First-principles data

[r²SCAN] Y-Ni-Al compound YNiAl4 [Cmcm]: mean interband ε2 from 800 to 2500 nm = 37
[r²SCAN] Sc-Pd-Ag compound Sc3Pd5Ag [P6_3/mcm]: mean interband ε2 from 800 to 2500 nm = 21
[r²SCAN] SrAgZnGe2 [I-4m2]: mean interband ε2 from 800 to 2500 nm = 13
[r²SCAN] Nb-Cu-Ga compound NbCuGa2 [P4/mmm]: mean interband ε2 from 800 to 2500 nm = 13
[r²SCAN] hafnium rhodium silicide Hf2RhSi2 [P4/mbm]: mean interband ε2 from 800 to 2500 nm = 17
[r²SCAN] Re-Ir compound ReIr [P-6m2]: mean interband ε2 from 800 to 2500 nm = 20
[r2SCAN+rVV10] Y5IrTe4 [I4/mmm]: mean interband ε2 from 800 to 2500 nm = 12
[r²SCAN] Cu6TiNbS8 [P-4m2]: mean interband ε2 from 800 to 2500 nm = 0.85
[r²SCAN] CoAuSn4 [P4/mmm]: mean interband ε2 from 800 to 2500 nm = 37
[r²SCAN] Ti-Mn-Ru compound TiMnRu2 [P4/mmm]: mean interband ε2 from 800 to 2500 nm = 32
[r2SCAN+rVV10] niobium palladium sulfide Nb2PdS6 [C2/m]: mean interband ε2 from 800 to 2500 nm = 4.7
[r²SCAN] LaCoPN [P4/nmm]: mean interband ε2 from 800 to 2500 nm = 5.1
[r²SCAN] Ni-Pd-Pt compound NiPdPt2 [R-3m]: mean interband ε2 from 800 to 2500 nm = 55
[r²SCAN] Co2Ni3Ir [Cmmm]: mean interband ε2 from 800 to 2500 nm = 48
[r²SCAN] MnRhPdAl [I-4m2]: mean interband ε2 from 800 to 2500 nm = 35
[r²SCAN] ZrPS [P4/nmm]: mean interband ε2 from 800 to 2500 nm = 11